Calculated properties

DFT-r2SCAN predicts that Ba2TiRuO6 in Fm-3m, #225 has a unit-cell volume of 510.8 Å³ and a number of atoms in the cell of 40. DFT-PBE predicts that Mn3Ir2Al3 in P-6m2, #187 has a cell volume V of 122.0 Å³ and a number of formula units Z of 1. DFT-PBEsol predicts that CrMoB2 in I-4m2, #119 has a unit cell volume of 147.4 Å³ and a number of atoms in the cell of 16. DFT-PBE gives NaCl-type CdTe a unit cell volume (Z = 4) of 230.4 Å³.